Task: estimate the DFT (PBEsol) result for ordered Hf0.5Zr0.5N (No. 129).
Answer: cell volume V (8 atoms) 92.81 Å³

Task: estimate the LAK result for tetragonal SrCuO2.
Answer: volume of the unit cell 54.72 Å³ and number of atoms in the cell 4

Q: What does r2SCAN+rVV10 give for HoBiS3 (No. 161)?
A: The unit-cell volume (hexagonal axes, Z = 6) is 776.1 Å³.

Q: What does DFT (PBEsol) give for Bi3AsS3 (P21/m)?
A: The cell volume is 370.2 Å³ and the number of atoms in the cell is 14.

Q: What does vdW-DF-cx give for Sb2S (No. 164)?
A: The unit cell volume is 237.7 Å³ and the number of atoms in the cell is 9.

Task: estimate the r2SCAN meta-GGA result for Ti2Ru (No. 139).
Answer: cell volume V 91.03 Å³, number of formula units Z 2 and volume per atom 15.17 Å³

Task: estimate the r2SCAN meta-GGA result for B6P (No. 166).
Answer: unit cell volume (hexagonal axes) 366.0 Å³, number of formula units Z 6 and volume per atom 8.715 Å³

Q: What does r2SCAN meta-GGA give for AgCuAl3 (No. 156)?
A: The cell volume is 80.25 Å³, the number of formula units Z is 1 and the volume per atom is 16.05 Å³.